Compound  Symmetry  Method  Result
Y6GeC2S3  C2/m  r²SCAN  unscreened plasma energy of free electrons 1.79 eV; least unscreened plasma energy over polarisations 1.60 eV; lowest plasmon 16.59 eV; sunlight absorbed by an opaque piece 67 %; daylight through a 10 nm film 47 %; width of hyperbolic range 0.00 eV
SnTe2  P21/m  r2SCAN+rVV10  unscreened plasma energy of free electrons 2.17 eV; least unscreened plasma energy over polarisations 0.81 eV; lowest plasmon 15.63 eV; plasmonic quality −ε1/ε2 at 633 nm 0.25; sunlight absorbed by an opaque piece 43 %; daylight through a 10 nm film 29 %
orthorhombic Ti₅Sn₂P₂ (titanium tin phosphide)  Cmce, orthorhombic  r²SCAN  unscreened plasma energy of free electrons 1.94 eV; lowest plasmon 18.01 eV; sunlight absorbed by an opaque piece 45 %; daylight through a 10 nm film 27 %; width of hyperbolic range 0.00 eV; mean interband ε2 from 800 to 2500 nm 43
tetragonal NiCuIn₄ intermetallic  I4/mcm, tetragonal  r²SCAN  unscreened plasma energy of free electrons 6.43 eV; least unscreened plasma energy over polarisations 6.24 eV; lowest plasmon 12.13 eV; plasmonic quality −ε1/ε2 at 633 nm 0.55; sunlight absorbed by an opaque piece 28 %; daylight through a 10 nm film 18 %
monoclinic Mg₄Pd₂In₃ intermetallic  C2/m, monoclinic  r²SCAN  unscreened plasma energy of free electrons 5.34 eV; least unscreened plasma energy over polarisations 4.54 eV; lowest plasmon 12.14 eV; plasmonic quality −ε1/ε2 at 633 nm 0.62; sunlight absorbed by an opaque piece 30 %; daylight through a 10 nm film 23 %
hexagonal MgZrPd intermetallic  P6̄2m, hexagonal  r²SCAN  unscreened plasma energy of free electrons 3.12 eV; least unscreened plasma energy over polarisations 2.57 eV; lowest plasmon 12.31 eV; plasmonic quality −ε1/ε2 at 633 nm 0.60; sunlight absorbed by an opaque piece 38 %; daylight through a 10 nm film 29 %
orthorhombic Ag₅Sn₃ intermetallic  Cmcm, orthorhombic  r²SCAN  unscreened plasma energy of free electrons 5.19 eV; least unscreened plasma energy over polarisations 5.07 eV; lowest plasmon 11.35 eV; plasmonic quality −ε1/ε2 at 633 nm 0.85; sunlight absorbed by an opaque piece 23 %; daylight through a 10 nm film 19 %
monoclinic As₃Se₄  C2/m, monoclinic  r2SCAN+rVV10  unscreened plasma energy of free electrons 3.09 eV; least unscreened plasma energy over polarisations 1.64 eV; lowest plasmon 19.54 eV; sunlight absorbed by an opaque piece 37 %; daylight through a 10 nm film 13 %; width of hyperbolic range 0.07 eV
LaIr2SnAs  P4/nmm  r²SCAN  unscreened plasma energy of free electrons 3.54 eV; least unscreened plasma energy over polarisations 2.50 eV; lowest plasmon 16.39 eV; sunlight absorbed by an opaque piece 49 %; daylight through a 10 nm film 34 %; width of hyperbolic range 0.00 eV
tetragonal Sc₄Ir₃Pt intermetallic  P4/mmm, tetragonal  r²SCAN  unscreened plasma energy of free electrons 5.14 eV; least unscreened plasma energy over polarisations 3.61 eV; lowest plasmon 12.62 eV; plasmonic quality −ε1/ε2 at 633 nm 0.75; sunlight absorbed by an opaque piece 37 %; daylight through a 10 nm film 43 %
rhombohedral Mg₃Cu₈Ga intermetallic  R3m, rhombohedral  r²SCAN  unscreened plasma energy of free electrons 6.07 eV; least unscreened plasma energy over polarisations 5.80 eV; lowest plasmon 11.98 eV; plasmonic quality −ε1/ε2 at 633 nm 0.80; sunlight absorbed by an opaque piece 22 %; daylight through a 10 nm film 29 %
hexagonal HoPtSn intermetallic  P6̄2m, hexagonal  r²SCAN  unscreened plasma energy of free electrons 3.01 eV; least unscreened plasma energy over polarisations 2.34 eV; lowest plasmon 14.79 eV; sunlight absorbed by an opaque piece 49 %; daylight through a 10 nm film 24 %; width of hyperbolic range 0.02 eV
monoclinic Ta₃CS₃  P2₁/m, monoclinic  r²SCAN  unscreened plasma energy of free electrons 2.97 eV; least unscreened plasma energy over polarisations 1.17 eV; lowest plasmon 22.47 eV; sunlight absorbed by an opaque piece 52 %; daylight through a 10 nm film 25 %; width of hyperbolic range 0.64 eV
rhombohedral Sc₂Co₃Si (scandium cobalt silicide)  R3̄m, rhombohedral  r²SCAN  unscreened plasma energy of free electrons 3.60 eV; least unscreened plasma energy over polarisations 3.03 eV; lowest plasmon 16.51 eV; plasmonic quality −ε1/ε2 at 633 nm 0.28; sunlight absorbed by an opaque piece 40 %; daylight through a 10 nm film 26 %
Ba2Pt4ZnAs3  P-4m2  r²SCAN  unscreened plasma energy of free electrons 3.99 eV; least unscreened plasma energy over polarisations 3.15 eV; lowest plasmon 12.70 eV; sunlight absorbed by an opaque piece 48 %; daylight through a 10 nm film 33 %; width of hyperbolic range 0.00 eV
cubic TiTaCrCo intermetallic  F4̄3m, cubic  r²SCAN  unscreened plasma energy of free electrons 3.16 eV; lowest plasmon 10.63 eV; sunlight absorbed by an opaque piece 39 %; daylight through a 10 nm film 13 %; mean interband ε2 from 800 to 2500 nm 51